First-principles data

With r2SCAN+U+rVV10, we obtain for MnTeCl6 (#12) an energy above the ground-state hull of 87 meV atom⁻¹, a volumetric mass density of 2.99 g cm⁻³ and a ΔEf with SOC of -0.965 eV per atom. With DFT (r2SCAN), we obtain for ErAl3 (#166) a volume per atom of 18.7 Å^3/atom.